Computed values

Q: What does DFT (r2SCAN) give for MgZr2Al3 (R-3m) (remark: metallic, and in good metals electrons carry most of the heat)?
A: The ratio of bulk modulus to shear modulus is 1.17, the speed of sound (longitudinal) is 7.26 km/s, the transverse sound velocity is 4.59 km/s, the mean acoustic wave velocity is 5.05 km/s, the Debye temperature is 569 K and the κL,min is 1.3 W/mK.

Q: What does PET-OMat-S (machine-learned potential) give for the Co-Pt-Mn compound CoPtMn (Imm2)?
A: The enthalpy of formation is -0.13 eV/atom.

Task: estimate the DFT (r2SCAN) result for the Ba-Sr-Pd compound Ba₂Sr₂Pd (P4/mmm).
Answer: ⟨q_Bader⟩(Ba) 0.87 e, ⟨q_Bader⟩(Sr) 0.09 e and ⟨q_Bader⟩(Pd) -1.91 e

Q: What does hybrid DFT (HSE06) give for MgB₇ (magnesium heptaboride) (Cmmm)?
A: The calculated direct band gap is 1.46 eV.

Task: estimate the hybrid DFT (HSE06) result for Nb(Mo) in MoN (molybdenum mononitride) (P3m1) (substituted fraction x = 1/18).
Answer: DOS near EF (about ±0.4 eV) 0.437 states/eV per atom

Task: estimate the r2SCAN with hybrid band edges result for the amorphous ErTaO₄/single-layer WS₂ insulator-semiconductor interface (remark: a learned potential made the glass; this method failed its lab check; 4f levels left out).
Answer: conduction band step from WS₂ to ErTaO₄ 1.552 eV and valence band step from ErTaO₄ to WS₂ 2.058 eV

Task: estimate the hybrid DFT (HSE06) result for Ti₂CN₄ (P3̄m1).
Answer: calculated Eg^dir 2.623 eV

Q: What does DFT (r2SCAN) give for Hg3BeS4 (I-42m)?
A: The electron polaron coupling constant α is 0.634, the electron polaron binding energy is 15 meV, the electron polaron effective mass is 0.12 m_0, the Fröhlich α (holes) is 1.38, the Eb (hole polaron) is 32 meV and the m_pol (holes) is 0.79 m_0.

Q: What does DD-RSH-CAM give for Hᵢ in yttrium hafnium oxide Y₄Hf₃O₁₂ (P1̄)?
A: The trap level Et − Ev (-/+) is 4.52 eV and the trap depth Ec − Et (-/+) is 2.85 eV.

Task: estimate the DFT (r2SCAN) result for RuAs₃O₉ (P1̄).
Answer: ⟨q_Bader⟩(Ru) 1.70 e, ⟨q_Bader⟩(As) 2.80 e and ⟨q_Bader⟩(O) -1.12 e

Task: estimate the r2SCAN+rVV10 result for TiGeSe4 (Cmc21).
Answer: G 22.9 GPa, E-modulus 55.8 GPa, Poisson's coefficient ν 0.22, theoretical density 5.27 g/cm3, bulk modulus B 27.7 GPa and Ranganathan–Ostoja-Starzewski anisotropy index 1.6

Q: What does r2SCAN+rVV10 give for the cesium silver bromide Cs₄AgBr₃ (Cmmm)?
A: The zz component of the Ag electric-field-gradient tensor in its principal axis system is -0.32 ×10²¹ V/m² and the quadrupole asymmetry parameter for silver is 0.61.

Task: estimate the DFT (r2SCAN) result for the lithium silver fluoride LiAg₆F₁₂ (P1̄).
Answer: average volume per atom 13.9 Å³ per atom

Task: estimate the r2SCAN+rVV10 shifted to the HSE06 gap result for N₂O₄ (dinitrogen tetroxide) (P2₁/c).
Answer: long-wavelength index of refraction 1.78, ε∞ 3.17, n at 589 nm 1.83, double refraction at long wavelengths 0.268, double refraction for 589 nm light 0.314 and νd 23

Q: What does DFT (r2SCAN) give for Ge(Si) in amorphous zirconium-silicon-oxygen (16.7 at.% Zr, 16.7 at.% Si and 66.7 at.% O) (site-to-site average) (remark: the same calculation in HSE06 failed its lab check; a learned potential made the glass)?
A: The trap level Et − Ev (0/+) is 0.10 eV, the trap level Et − Ev (-/0) is 4.11 eV, the trap level Et − Ev (2-/-) is 2.58 eV and the trap level Et − Ev (2-/0) is 3.35 eV.

Q: What does r2SCAN+rVV10 give for Rb₃Sb₂I₆Cl₃ (P3̄m1)?
A: The average Bader volume of Rb is 33.0 Å³, the average Bader volume of Sb is 21.4 Å³, the average Bader volume of I is 51.3 Å³ and the average Bader volume of Cl is 35.4 Å³.

Q: What does r2SCAN+SOC give for electron transport in Cu₂AlBSe₄ (I4̄)?
A: The maximum power factor per unit relaxation time (PF/τ) for Seebeck magnitudes ≥ 100 μV/K at 300 K is 9.0 ×10¹⁰ W/(m K² s).

Q: What does DFT (r2SCAN) give for ScIr5Ga4 (P4/mmm)?
A: The ε2^inter(0.5 eV) is 46, the ε2^inter(0.75 eV) is 38, the ε2^inter(1 eV) is 23, the ε2^inter(1.25 eV) is 20, the ε2^inter(1.5 eV) is 16 and the ε2^inter(2 eV) is 13.

Q: What does DFT (r2SCAN) give for the Sr-Mg-Ag compound Sr₂MgAg₂ (C2/c)?
A: The ρλ along the worst axis is 23.8 ×10⁻¹⁶ Ω m².

Task: estimate the r2SCAN+SOC result for holes in the valence band of strontium zinc bismuth phosphide Sr₂ZnBiP (P2₁/m) (remark: The undoped crystal's own electrons and holes change the coefficient by 10 μV/K or more up to 10¹⁸ per cm³ at 600 K and up to 10¹⁹ at 900 K, and the second set's often at heavier doping and lower temperature too. Those values hang on the gap, and on giving electrons and holes the same relaxation time. r2SCAN usually makes a gap too narrow).
Answer: thermopower at 600 K for a doping level of 1e+18 cm⁻³ 347 μV K⁻¹, thermopower at 600 K for a doping level of 1e+19 cm⁻³ 230 μV K⁻¹ and thermopower at 600 K for a doping level of 1e+20 cm⁻³ 92 μV K⁻¹

Task: estimate the DFT (r2SCAN) result for TlBa2LaO5 (Cmc21).
Answer: conduction-band effective mass 0.44 m_0

Task: estimate the DFT (r2SCAN) result for La2ScAg2 (P4/mbm).
Answer: zz component of the La electric-field-gradient tensor in its principal axis system -2.56 ×10²¹ V/m², quadrupole asymmetry parameter for lanthanum 0.77, absolute value of eQV_zz/h at the lanthanum nucleus 12.7 MHz, highest nuclear quadrupole resonance frequency of lanthanum 2.56 MHz, zz component of the Sc electric-field-gradient tensor in its principal axis system 0.16 ×10²¹ V/m² and quadrupole asymmetry parameter for scandium 0.00

Task: estimate the DFT (r2SCAN) result for the potassium rhodium fluoride KRhF₄ (C2/c).
Answer: electron effective mass along the b axis 2.9 m_0 and conduction-band effective mass along c 3.0 m_0

Task: estimate the r2SCAN+rVV10 with HSE06 band edges result for Fm-3m Pd(111) on P-62m CaAgP(10-10) (remark: this method failed a lab check: a barrier's change between two metals on one substrate).
Answer: electron injection barrier 0.01 eV and hole injection barrier 0.13 eV